Calculated properties

Within r²SCAN, tetragonal In<sub>6</sub>PdSr [P4/mmm, No. 123] is found to have an interband contribution to ε<sub>2</sub> at 0.5 eV of 49, an interband contribution to ε<sub>2</sub> at 0.75 eV of 36, an interband contribution to ε<sub>2</sub> at 1 eV of 24, an interband contribution to ε<sub>2</sub> at 1.25 eV of 24, an interband contribution to ε<sub>2</sub> at 1.5 eV of 24 and an interband contribution to ε<sub>2</sub> at 2 eV of 24.
orthorhombic Au<sub>2</sub>CaGeSe<sub>4</sub> [I222, No. 23] was studied in HSE06 + SOC, where its S<sub>a</sub> (undoped, 900 K) equals -587 μV/K, its S<sub>b</sub> (undoped, 900 K) equals -118 μV/K and its intrinsic S<sub>cc</sub>(900 K) equals 171 μV/K.
Within r²SCAN, orthorhombic IrSnCuS<sub>4</sub> [Imma, No. 74] (for T = 600 K) is found to have an a-axis lattice thermal conductivity of a single 100 nm grain of 2.0 W m-1 K-1, a lattice contribution to the thermal conductivity along b within one grain of size 100 nm of 2.5 W m-1 K-1 and a κ<sub>L</sub> ∥ c (within one 100 nm grain) of 2.1 W m-1 K-1.
The (11-20) facet of rhombohedral BiInTe<sub>2</sub> [R3m, No. 160] (8.8-Å-thick slab) was studied in GGA-PBEsol, where its surface ionization potential (IP) equals 4.49 eV.